Calculated properties

GaSiO3 (P1) / r2SCAN+rVV10 / cell volume V (20 atoms) 288.8 Å³
Sr$_{2}$PdH$_{4}$ (I4/mmm, no. 139) / SOGGA11 / cell volume V 223.2 Å³ / number of atoms in the cell 14
Pt5Ge (P-1) / HSE06 hybrid DFT / cell volume V 91.28 Å³ / number of formula units Z 1 / volume per atom 15.21 Å³
Sr2RhOsO6 (I4/m) / r2SCAN meta-GGA / cell volume V 245.4 Å³ / number of atoms in the cell 20
B$_{2}$NP (Cm, no. 8) / DFT (PBE) / cell volume V 78.33 Å³ / number of formula units Z 2 / volume per atom 9.792 Å³
BaSnTe2 (R-3m) / r2SCAN+rVV10 / cell volume V (hexagonal axes, 12 atoms) 451.1 Å³
HfSeHBr (R3m) / r2SCAN+D3(BJ) / cell volume V (hexagonal axes, 12 atoms) 224.6 Å³
AuCd$_{2}$ (Fm$\bar{3}$m, no. 225) / r2SCAN meta-GGA / cell volume V 275.2 Å³ / number of formula units Z 4
Li2RhAl (F-43m) / vdW-DF-cx / cell volume V 217.1 Å³ / number of atoms in the cell 16
Au$_{4}$AlGa$_{3}$O$_{8}$ (P1, no. 1) / MACE-MPA-0 (machine-learned potential) (remark: doubtful: it relaxed to a cell whose proportions differ from the given one's by over 8%) / cell volume V 263.9 Å³ / number of atoms in the cell 16 / volume per atom 16.50 Å³
RuLiGa$_{2}$ (Fm$\bar{3}$m, no. 225) / WC / cell volume V 215.9 Å³ / number of atoms in the cell 16
C$_{11}$H$_{9}$NO$_{4}$ (P$\bar{1}$, no. 2) / r2SCAN+rVV10 / cell volume V 457.0 Å³ / number of formula units Z 2 / volume per atom 9.140 Å³
YFe$_{7}$Al$_{5}$ (Imm2, no. 44) / r2SCAN meta-GGA / cell volume V (Z = 2) 366.1 Å³
La$_{2}$Pd$_{4}$ZnGe$_{3}$ (P$\bar{4}$m2, no. 115) / r2SCAN meta-GGA / cell volume V 193.7 Å³ / number of atoms in the cell 10
Li3PS4 (R3m) / r2SCAN meta-GGA / cell volume V (hexagonal axes) 444.0 Å³ / number of formula units Z 3
SnIn$_{2}$GeP$_{4}$ (Fmm2, no. 42) / rMS-RPBEl / cell volume V (32 atoms) 784.7 Å³
Ba$_{2}$HgSOBr$_{2}$ (Cm, no. 8) / DFT (PBEsol) / cell volume V 418.8 Å³ / number of formula units Z 2
PdF2 (Pbca) / HSE06 hybrid DFT / cell volume V (Z = 4) 190.4 Å³ / volume per atom 15.87 Å³
Cd$_{4}$SSe$_{3}$ (Pm, no. 6) / revTPSS / cell volume V 226.0 Å³ / number of formula units Z 1 / volume per atom 28.25 Å³
bcc barium / PET-OMat-S (machine-learned potential) / cell volume V 127.7 Å³ / number of atoms in the cell 2 / volume per atom 63.86 Å³
Bi11In20OsSe48 (P1) / r2SCAN+rVV10 / cell volume V (80 atoms) 2258 Å³
delta-tungsten mononitride / PET-OMat-S (machine-learned potential) / cell volume V (Z = 1) 20.73 Å³
CuCo$_{2}$Ni (P3m1, no. 156) / PET-OMat-S (machine-learned potential) / cell volume V 44.20 Å³ / number of atoms in the cell 4
Ag2ZnSiH8 (P3m1) / PBE+D3(BJ) / cell volume V 161.3 Å³ / number of formula units Z 1 / volume per atom 13.44 Å³
Ba$_{3}$SrCu$_{2}$O$_{6}$ (C2, no. 5) / DFT (PBEsol) / cell volume V (24 atoms) 384.7 Å³
CuAl$_{2}$PS$_{2}$ (I$\bar{4}$m2, no. 119) / r2SCAN meta-GGA / cell volume V 228.4 Å³ / number of formula units Z 2
LiCu$_{7}$O$_{4}$ (C2/m, no. 12) / DFT (PBEsol) / cell volume V 300.6 Å³ / number of atoms in the cell 24
Zr$_{6}$AlSiC$_{4}$ (P$\bar{6}$m2, no. 187) / MACE-MPA-0 (machine-learned potential) / cell volume V 186.8 Å³ / number of atoms in the cell 12
MnFeO$_{3}$(OH) (Pm, no. 6) / r2SCAN+U / cell volume V 60.97 Å³ / number of formula units Z 1 / volume per atom 8.710 Å³
cubic cadmium fluoride / DFT (PBEsol) / cell volume V (Z = 4) 156.9 Å³ / volume per atom 13.07 Å³
Zn$_{2}$Al (Cmmm, no. 65) / HISS / cell volume V 186.4 Å³ / number of atoms in the cell 12 / volume per atom 15.53 Å³
niobium carbide (P$\bar{6}$m2, no. 187) / PBE+SOC / cell volume V 23.60 Å³ / number of formula units Z 1